Crystal	Functional	Remark	Hole barrier from the lower sheet into the upper [eV]
bilayer with MoO3 on top of PbI2	r²SCAN+rVV10 with HSE06 band edges	unreliable, as it has next to no gap; this method failed a lab check: barrier for holes	2.36
MoSSe on Mo0.25W0.75S2	r²SCAN+rVV10 with HSE06 band edges	this method failed a lab check: barrier for holes	-0.355
bilayer with Mo0.5W0.5S2 on top of PtSe2	r²SCAN+rVV10 with HSE06 band edges	this method failed a lab check: barrier for holes	0.168
bilayer with PtSe2 on top of InSe	r²SCAN+rVV10 with HSE06 band edges	this method failed a lab check: barrier for holes	-0.606
bilayer with Mo0.5W0.5Te2 on top of MoSeS	r²SCAN+rVV10 with HSE06 band edges	this method failed a lab check: barrier for holes	-1.282
bilayer with Mo0.25W0.75S2 on top of HfS2	r²SCAN+rVV10 with HSE06 band edges	this method failed a lab check: barrier for holes	-0.893